First-principles data

Calculations on the α-P3N5(100) surface (space group C2/c) (terminated by N over PN, from the bulk band edges) with r²SCAN yield an E_vac − E_VBM of 6.71 eV.
With r²SCAN, we obtain for Hf3Mn2Al (space group P4/mmm) a cell volume per atom of 16.7 Å³ per atom.
Calculations on BiCmS3 (space group Pnma) with r²SCAN yield a theoretical minimum direct energy gap of 1.84 eV.
With r²SCAN, we obtain for the (10-17) surface of Mg2SeS (space group R-3m) (ending in half a plane of Se over Mg) a surface energy σ of 0.61 J/m^2.
With r²SCAN, we obtain for Y6MnGe2S14 (space group P3) a theoretical electronic band gap of 1.79 eV.
Calculations on TiPd14Ag (space group P4/mmm) with r²SCAN yield a mean Bader basin volume V_Bader of Ti of 9.5 Å3, a mean Bader basin volume V_Bader of Pd of 15.5 Å3 and a mean Bader basin volume V_Bader of Ag of 14.5 Å3.
Calculations on C18H16Cl2N2O2 (space group P-1) with r²SCAN+rVV10 yield a formation energy relative to the convex hull of 241 meV/atom, an E_coh of 5.01 eV per atom and a density of 1.53 g cm⁻³.
With GGA-PBEsol, we obtain for V3Cr3Ge2 (space group Pmm2) a cell volume per atom of 12.2 Å³ per atom.